- RbMnSe2 (space group I-4m2): DFT-PBEsol net magnetic moment 4.0 μB/formula unit
- PVS4 (space group C2/m): HSE06+D3(BJ) (remark: other calculations of this phase find no net moment) magnetic moment 2.00 μB/formula unit
- Cs2CuInCl6 (space group P4/mmm): r²SCAN+rVV10 magnetic moment 0.00 μB/formula unit
- Ti3TaOs5Ge (space group P21/m): DFT (r2SCAN) net moment per formula unit 0.00 μB
- HfSnO3 (space group R-3): DFT (r2SCAN) magnetic moment 0.00 μB/formula unit
- Mn2AlGa2 (space group Cmmm): DFT (LDA) (remark: another spin order may be lower) total spin moment per formula unit 4.78 μB
- Mg4Ni3Ge (space group R32): DFT-PBE net magnetic moment per formula unit 0.00 μB
- GeCl (space group R-3m): r²SCAN+D4 net magnetic moment per formula unit 0.00 μB
- Rb2AgF5 (space group P4/mmm): DFT (r2SCAN) net magnetic moment 0.00 μB/formula unit
- Fe2TiO4 (space group C2/m): r²SCAN+U total magnetic moment per formula unit 0.00 μB
- Rb2Sr2Ir2O9 (space group P3): DFT (r2SCAN) net moment 0.00 μB/formula unit
- Ac2FeSbO7 (space group Imma): r²SCAN+U magnetic moment 0.00 μB per formula unit
- LaMn2N2 (space group P-3m1): DFT (r2SCAN) net moment 0.00 μB/formula unit
- ThMgAg2 (space group Fm-3m): DFT (r2SCAN) magnetic moment 0.00 μB per formula unit
- Fe2NiPd (space group Cmmm): BLYP (remark: another spin order may be lower) magnetic moment per formula unit 6.52 μB
- SrSn2Se5 (space group P21/m): DFT (r2SCAN) magnetic moment 0.00 μB per formula unit